Q: What does SevenNet-l3i5+D3(BJ) (machine-learned potential) give for Bi2 Ca1 O6 Sr1 in R3, No. 146?
A: The formation energy from the elements is -1.95 eV/atom.

Task: estimate the HSE06 hybrid DFT result for a europium atom occupying an aluminum site in melt-quenched amorphous Al40O60 (site-averaged) (remark: this method missed its lab check; a learned potential made the glass; only 2 of 6 sites gave a value).
Answer: vertical (Franck–Condon) +1 → 0 transition level above the VBM 2.57 eV and vertical CTL (+1 → 0) depth from the CBM 2.86 eV